Ba₂CaGaTe₅ (space group #36)
functional: r2SCAN+rVV10
distance to the convex hull: 87 meV per atom
cohesive energy: 3.88 eV atom⁻¹
crystal density: 5.33 g cm⁻³
ΔH_f (incl. SOC): -1.410 eV atom⁻¹

NaCa₂LaS₄ (space group #10)
functional: r²SCAN
distance to the convex hull: 23 meV per atom
cohesive energy: 4.90 eV atom⁻¹
crystal density: 3.19 g cm⁻³